Calculated properties

At the AMSET (on HSE06's bands) level, In3As2P in I-4m2, no. 119 (wavelength: 850, thickness: 1500, diameter: 30, bias: 3, gap: HSE06, bands: hse06) shows an electron mobility (μe) in the PD of 6532.0 cm2/V·s and a hole drift mobility in the photodiode of 200.6 cm2/V·s.

At the AMSET (on r2SCAN's bands) level, AlZnSbTe in Pmm2, no. 25 (wavelength: 355, thickness: 2000, diameter: 80, bias: 5, gap: HSE06, bands: semilocal) shows an electron mobility (μe) in the PD of 463.2 cm2/V·s and a hole drift mobility in the photodiode of 281.9 cm2/V·s.